DFT results

Li2LuBiS4 in C2/m
functional: SevenNet-l3i5+D3(BJ) (machine-learned potential)
unit cell volume (16 atoms): 313.6 Å³

SbOBr in Pmn21
functional: r2SCAN+D4
unit cell volume: 125.4 Å³
number of formula units Z: 2